First-principles data

Calculations on Be incorporated on the B sublattice in K3B6O10Br in R3m (site 9b at 0.25 0.75 0.34) with r2SCAN with HSE06 band edges (remark: further charges may be stable) yield a zero phonon line (electron capture at charge 0) of 4.66 eV, a relaxation energy (electron capture at charge 0) of 1.26 eV, a mean phonon energy (electron capture at charge 0) of 122 meV, a lower bound on the Huang Rhys factor (electron capture at charge 0) of 10.3, a classical barrier to nonradiative capture (electron capture at charge 0) of 2.31 eV and an emission peak if radiative (electron capture at charge 0) of 3.41 eV.
With r2SCAN+rVV10 with HSE06 band edges, we obtain for Te on the Cd site in ordered CdTe0.75Se0.25 in Pmm2 (site 1a at 0 0 0) (remark: further charges may be stable) a zero phonon line (electron capture at charge +1) of 0.88 eV, a relaxation energy (electron capture at charge +1) of 0.42 eV, a mean phonon energy (electron capture at charge +1) of 14 meV, a lower bound on the Huang Rhys factor (electron capture at charge +1) of 30.5, a classical barrier to nonradiative capture (electron capture at charge +1) of 0.13 eV and an emission peak if radiative (electron capture at charge +1) of 0.46 eV.
With r2SCAN with HSE06 band edges, we obtain for an interstitial P atom in α-Si3N4 (remark: further charges may be stable) a zero phonon line (hole capture at charge -1) of 3.51 eV, a relaxation energy (hole capture at charge -1) of 1.15 eV, a mean phonon energy (hole capture at charge -1) of 64 meV, a lower bound on the Huang Rhys factor (hole capture at charge -1) of 18.0, a classical barrier to nonradiative capture (hole capture at charge -1) of 1.20 eV and an emission peak if radiative (hole capture at charge -1) of 2.35 eV.
Calculations on Zr incorporated on the Y sublattice in X2-Y2SiO5 in C2/c (site 8f at 0.14 0.12 0.84) with r2SCAN with HSE06 band edges yield a zero phonon line (hole capture at charge 0) of 5.41 eV, a relaxation energy (hole capture at charge 0) of 1.26 eV, a mean phonon energy (hole capture at charge 0) of 68 meV, a lower bound on the Huang Rhys factor (hole capture at charge 0) of 18.5, a classical barrier to nonradiative capture (hole capture at charge 0) of 3.42 eV and an emission peak if radiative (hole capture at charge 0) of 4.15 eV.
With r2SCAN+rVV10 with HSE06 band edges, we obtain for As incorporated on the Se sublattice in Ge4Se9 in Pca21 (site 4a at 0.15 0.3 0.09) a zero phonon line (hole capture at charge -1) of 1.37 eV, a relaxation energy (hole capture at charge -1) of 0.26 eV, a mean phonon energy (hole capture at charge -1) of 28 meV, a classical barrier to nonradiative capture (hole capture at charge -1) of 1.18 eV, an emission peak if radiative (hole capture at charge -1) of 1.11 eV and an emission width at 300 K (hole capture at charge -1) of 0.29 eV.
Calculations on interstitial N in YAl7N8 in Cm with r2SCAN with HSE06 band edges yield a zero phonon line (hole capture at charge -1) of 2.46 eV, a relaxation energy (hole capture at charge -1) of 0.84 eV, a mean phonon energy (hole capture at charge -1) of 81 meV, a lower bound on the Huang Rhys factor (hole capture at charge -1) of 10.3, a classical barrier to nonradiative capture (hole capture at charge -1) of 0.79 eV and an emission peak if radiative (hole capture at charge -1) of 1.63 eV.
Calculations on interstitial Tm in RbTmO2 in R-3m with r2SCAN with HSE06 band edges (remark: further charges may be stable) yield a zero phonon line (hole capture at charge +1) of 3.17 eV, a relaxation energy (hole capture at charge +1) of 0.53 eV, a mean phonon energy (hole capture at charge +1) of 60 meV and an emission peak if radiative (hole capture at charge +1) of 2.64 eV.
Calculations on interstitial Cu in As2O5 in P41212 with r2SCAN with HSE06 band edges (remark: further charges may be stable) yield a zero phonon line (electron capture at charge +2) of 2.13 eV, a relaxation energy (electron capture at charge +2) of 0.72 eV, a mean phonon energy (electron capture at charge +2) of 65 meV, a lower bound on the Huang Rhys factor (electron capture at charge +2) of 11.1, a classical barrier to nonradiative capture (electron capture at charge +2) of 0.69 eV and an emission peak if radiative (electron capture at charge +2) of 1.41 eV.
Calculations on Si on C's site in rhombohedral B4C in R-3m (site 3a at 0 0 0) with r2SCAN with HSE06 band edges (remark: further charges may be stable) yield a zero phonon line (electron capture at charge +1) of 1.63 eV, a relaxation energy (electron capture at charge +1) of 0.28 eV, a mean phonon energy (electron capture at charge +1) of 77 meV, a classical barrier to nonradiative capture (electron capture at charge +1) of 1.63 eV, an emission peak if radiative (electron capture at charge +1) of 1.35 eV and an emission width at 300 K (electron capture at charge +1) of 0.36 eV.
With r2SCAN with HSE06 band edges, we obtain for a vacant vanadium site in SrSnV2O8 in C2/c a zero phonon line (hole capture at charge 0) of 2.66 eV and a classical barrier to nonradiative capture (hole capture at charge 0) of 0.04 eV.
Calculations on a vacant U site in Li4UO5 in I4/m with r2SCAN with HSE06 band edges yield a zero phonon line (electron capture at charge 0) of 2.14 eV, a relaxation energy (electron capture at charge 0) of 1.30 eV, an emission peak if radiative (electron capture at charge 0) of 0.84 eV and an emission width at 300 K (electron capture at charge 0) of 0.68 eV.
With r2SCAN with HSE06 band edges, we obtain for Mg incorporated on the Sc sublattice in Ba2ScSbO6 in Fm-3m (remark: further charges may be stable) a zero phonon line (electron capture at charge 0) of 4.67 eV, a relaxation energy (electron capture at charge 0) of 0.91 eV, a mean phonon energy (electron capture at charge 0) of 54 meV, a lower bound on the Huang Rhys factor (electron capture at charge 0) of 16.8, a classical barrier to nonradiative capture (electron capture at charge 0) of 3.91 eV and an emission peak if radiative (electron capture at charge 0) of 3.77 eV.
With r2SCAN with HSE06 band edges, we obtain for Sn incorporated on the Bi sublattice in BiB2O4F in P32 a zero phonon line (electron capture at charge 0) of 3.32 eV, a relaxation energy (electron capture at charge 0) of 1.37 eV, a mean phonon energy (electron capture at charge 0) of 72 meV, a lower bound on the Huang Rhys factor (electron capture at charge 0) of 19.0, a classical barrier to nonradiative capture (electron capture at charge 0) of 0.69 eV and an emission peak if radiative (electron capture at charge 0) of 1.94 eV.
With r2SCAN with HSE06 band edges, we obtain for interstitial O in Ba2TiSi2O8 in P4bm a zero phonon line (electron capture at charge +2) of 3.91 eV, a relaxation energy (electron capture at charge +2) of 1.50 eV, a mean phonon energy (electron capture at charge +2) of 103 meV, an emission peak if radiative (electron capture at charge +2) of 2.41 eV and an emission width at 300 K (electron capture at charge +2) of 0.94 eV.
Calculations on N on O's site in Ca2Al2Hf2O9 in Pbcn (site 4c at 0 0.48 0.25) with r2SCAN with HSE06 band edges yield a zero phonon line (electron capture at charge 0) of 4.35 eV.
Calculations on a vacant Se site in ordered Mg0.125Zn0.875Se in F-43m (site 16e at 0.63 0.63 0.63) with r2SCAN with HSE06 band edges (remark: further charges may be stable) yield a zero phonon line (electron capture at charge +1) of 1.37 eV, a relaxation energy (electron capture at charge +1) of 1.19 eV, a mean phonon energy (electron capture at charge +1) of 9 meV, a lower bound on the Huang Rhys factor (electron capture at charge +1) of 126.5 and a classical barrier to nonradiative capture (electron capture at charge +1) of 0.01 eV.
With r2SCAN with HSE06 band edges, we obtain for Al incorporated on the Ti sublattice in ilmenite-type ZnTiO3 in R-3 a zero phonon line (electron capture at charge 0) of 3.93 eV, a relaxation energy (electron capture at charge 0) of 1.03 eV, a mean phonon energy (electron capture at charge 0) of 56 meV, a lower bound on the Huang Rhys factor (electron capture at charge 0) of 18.5, a classical barrier to nonradiative capture (electron capture at charge 0) of 2.04 eV and an emission peak if radiative (electron capture at charge 0) of 2.90 eV.
With HSE06, we obtain for As incorporated on the Se sublattice in orthorhombic SiSe2 in Ibam a zero phonon line (hole capture at charge -1) of 1.61 eV, a relaxation energy (hole capture at charge -1) of 0.31 eV, a mean phonon energy (hole capture at charge -1) of 51 meV, a classical barrier to nonradiative capture (hole capture at charge -1) of 1.36 eV, an emission peak if radiative (hole capture at charge -1) of 1.30 eV and an emission width at 300 K (hole capture at charge -1) of 0.34 eV.
With r2SCAN with HSE06 band edges, we obtain for Zr incorporated on the Y sublattice in YSi3N5 in P212121 a zero phonon line (hole capture at charge 0) of 3.38 eV, a relaxation energy (hole capture at charge 0) of 0.63 eV, a mean phonon energy (hole capture at charge 0) of 70 meV, a lower bound on the Huang Rhys factor (hole capture at charge 0) of 8.9, a classical barrier to nonradiative capture (hole capture at charge 0) of 3.02 eV and an emission peak if radiative (hole capture at charge 0) of 2.75 eV.
Calculations on S on the In site in BiIn3S4 in Cc (site 4a at 0.03 0.39 0.78) with r2SCAN+rVV10 with HSE06 band edges (remark: further charges may be stable) yield a zero phonon line (hole capture at charge +2) of 0.63 eV.
Calculations on Cr incorporated on the Zn sublattice in CuZnGaSe3 in Cm with r2SCAN with HSE06 band edges yield a zero phonon line (electron capture at charge +1) of 0.92 eV, a relaxation energy (electron capture at charge +1) of 0.12 eV, an emission peak if radiative (electron capture at charge +1) of 0.79 eV and an emission width at 300 K (electron capture at charge +1) of 0.19 eV.
Calculations on Cl incorporated on the O sublattice in Mg2Te2O7 in Cm (site 4b at 0.39 0.19 0.68) with r2SCAN with HSE06 band edges yield a zero phonon line (electron capture at charge 0) of 2.29 eV, a relaxation energy (electron capture at charge 0) of 1.45 eV, a mean phonon energy (electron capture at charge 0) of 51 meV, a classical barrier to nonradiative capture (electron capture at charge 0) of 0.12 eV, an emission peak if radiative (electron capture at charge 0) of 0.84 eV and an emission width at 300 K (electron capture at charge 0) of 0.74 eV.
Calculations on Mg incorporated on the Cu sublattice in sulvanite-type Cu3VSe4 with r2SCAN with HSE06 band edges yield a zero phonon line (electron capture at charge +1) of 0.95 eV, a relaxation energy (electron capture at charge +1) of 0.05 eV, an emission peak if radiative (electron capture at charge +1) of 0.90 eV and an emission width at 300 K (electron capture at charge +1) of 0.12 eV.
Calculations on interstitial F in YF3 in P63/m with r2SCAN with HSE06 band edges yield a zero phonon line (electron capture at charge 0) of 6.21 eV, a relaxation energy (electron capture at charge 0) of 2.40 eV, a mean phonon energy (electron capture at charge 0) of 39 meV, a lower bound on the Huang Rhys factor (electron capture at charge 0) of 62.1, a classical barrier to nonradiative capture (electron capture at charge 0) of 1.52 eV and an emission peak if radiative (electron capture at charge 0) of 3.81 eV.
With r2SCAN with HSE06 band edges, we obtain for Li incorporated on the Zn sublattice in Zn3BeO4 in Pmn21 (site 2a at 0 0.15 0) (remark: further charges may be stable) a zero phonon line (electron capture at charge 0) of 2.82 eV, a relaxation energy (electron capture at charge 0) of 0.80 eV, a mean phonon energy (electron capture at charge 0) of 64 meV, a lower bound on the Huang Rhys factor (electron capture at charge 0) of 12.6, a classical barrier to nonradiative capture (electron capture at charge 0) of 1.27 eV and an emission peak if radiative (electron capture at charge 0) of 2.01 eV.
With r2SCAN with HSE06 band edges, we obtain for Ge on the Zn site in kesterite-type Ag2ZnGeS4 (remark: further charges may be stable) a zero phonon line (electron capture at charge +2) of 1.12 eV, a relaxation energy (electron capture at charge +2) of 0.53 eV, a mean phonon energy (electron capture at charge +2) of 29 meV, a lower bound on the Huang Rhys factor (electron capture at charge +2) of 18.5, a classical barrier to nonradiative capture (electron capture at charge +2) of 0.16 eV and an emission peak if radiative (electron capture at charge +2) of 0.58 eV.
Calculations on a vacant Si site in AgGaSiSe4 in I-4 with r2SCAN+rVV10 with HSE06 band edges (remark: further charges may be stable) yield a zero phonon line (electron capture at charge 0) of 1.43 eV, a relaxation energy (electron capture at charge 0) of 1.08 eV, a mean phonon energy (electron capture at charge 0) of 16 meV, a lower bound on the Huang Rhys factor (electron capture at charge 0) of 69.3 and a classical barrier to nonradiative capture (electron capture at charge 0) of 0.03 eV.
Calculations on vanadium incorporated on the Lu sublattice in orthorhombic LaLuO3 with r2SCAN with HSE06 band edges yield a zero phonon line (electron capture at charge +1) of 3.54 eV, a relaxation energy (electron capture at charge +1) of 1.06 eV, a mean phonon energy (electron capture at charge +1) of 69 meV, a lower bound on the Huang Rhys factor (electron capture at charge +1) of 15.3, a classical barrier to nonradiative capture (electron capture at charge +1) of 1.44 eV and an emission peak if radiative (electron capture at charge +1) of 2.48 eV.
With r2SCAN with HSE06 band edges, we obtain for a vacant Sn site in olivine-type Mg2SnS4 (remark: further charges may be stable) a zero phonon line (electron capture at charge +1) of 1.79 eV, a relaxation energy (electron capture at charge +1) of 0.99 eV, an emission peak if radiative (electron capture at charge +1) of 0.80 eV and an emission width at 300 K (electron capture at charge +1) of 0.56 eV.
Calculations on Sm incorporated on the Bi sublattice in Bi2Si3O9 in P63/m with r2SCAN with HSE06 band edges yield a zero phonon line (electron capture at charge +1) of 4.58 eV, a relaxation energy (electron capture at charge +1) of 1.30 eV, a mean phonon energy (electron capture at charge +1) of 66 meV, a lower bound on the Huang Rhys factor (electron capture at charge +1) of 19.9, a classical barrier to nonradiative capture (electron capture at charge +1) of 2.06 eV and an emission peak if radiative (electron capture at charge +1) of 3.28 eV.
Calculations on Li incorporated on the Ca sublattice in Ca2TiSnSi2O10 in P-1 with r2SCAN with HSE06 band edges yield a zero phonon line (electron capture at charge 0) of 3.53 eV, a relaxation energy (electron capture at charge 0) of 1.50 eV, a mean phonon energy (electron capture at charge 0) of 62 meV, a lower bound on the Huang Rhys factor (electron capture at charge 0) of 24.1, a classical barrier to nonradiative capture (electron capture at charge 0) of 0.69 eV and an emission peak if radiative (electron capture at charge 0) of 2.04 eV.
Calculations on In on V's site in wolframite-type InVO4 in P2/c with r2SCAN with HSE06 band edges (remark: further charges may be stable) yield a zero phonon line (electron capture at charge -1) of 2.07 eV, a relaxation energy (electron capture at charge -1) of 0.67 eV, a mean phonon energy (electron capture at charge -1) of 51 meV, a lower bound on the Huang Rhys factor (electron capture at charge -1) of 13.2, a classical barrier to nonradiative capture (electron capture at charge -1) of 0.72 eV and an emission peak if radiative (electron capture at charge -1) of 1.40 eV.